We ran r²SCAN on MgCrB4 [Pbam] and found that its field gradient Vzz (Mg) is -0.57 ×10²¹ V/m², its field gradient's asymmetry (Mg) is 0.27, its quadrupole coupling size (Mg) is 2.74 MHz, its highest NQR line (Mg) is 0.810 MHz, its field gradient Vzz (Cr) is -1.30 ×10²¹ V/m² and its field gradient's asymmetry (Cr) is 0.19.
When Eu5O4(SeO3)2Br3 [C2/m] is calculated with r²SCAN, the field gradient Vzz (Se) is -36.1 ×10²¹ V/m² and the field gradient's asymmetry (Se) is 0.12.
When La3Ni2Rh2Ge4 [Immm] is calculated with r²SCAN, the field gradient Vzz (Rh) is 1.30 ×10²¹ V/m², the field gradient's asymmetry (Rh) is 0.15, the field gradient Vzz (Ni) is 5.99 ×10²¹ V/m², the field gradient's asymmetry (Ni) is 0.58, the quadrupole coupling size (Ni) is 23.5 MHz and the highest NQR line (Ni) is 12.4 MHz.
When MnNiIr6 [P4/mmm] is calculated with r²SCAN, the field gradient Vzz (Mn) is -0.10 ×10²¹ V/m², the field gradient's asymmetry (Mn) is 0.00, the quadrupole coupling size (Mn) is 0.795 MHz, the highest NQR line (Mn) is 0.238 MHz, the field gradient Vzz (Ni) is 0.33 ×10²¹ V/m² and the field gradient's asymmetry (Ni) is 0.00.